Calculated properties

Compound & Symmetry & Case & Method & Remark & Result \\
\hline
As1 Sb3 Sn2 Zn2 & C2 & n-type carriers & r²SCAN+SOC & The undoped crystal's own electrons and holes change the coefficient by 10 μV/K or more up to 10¹⁸ per cm³ at 300 K, up to 10¹⁹ at 600 K and up to 10¹⁹ at 900 K, and the second set's often at heavier doping and lower temperature too. Those values hang on the gap, and on giving electrons and holes the same relaxation time. r2SCAN usually makes a gap too narrow. HSE06 gives these bands a gap of 0.35 eV & Seebeck coefficient at 600 K (doping 1e+20 per cm³) -99 μV/K \\
AsTaO4 & Cm & - & hybrid DFT (HSE06) & - & density 6.290 g/cm³; mean distance to the nearest neighbour 1.847 Å; lattice constant a 10.84 Å; lattice constant b 3.893 Å; lattice constant c 4.027 Å; β of the conventional cell 96.54 ° \\
LaBeB3O7 & Pc & - & r²SCAN+rVV10 & - & density 4.81 g/cm³; cohesive energy 6.98 eV/atom \\
Ag1 Pt2 & P3̄m1 & - & DFT (r2SCAN) & - & energy of formation -0.02 eV/atom \\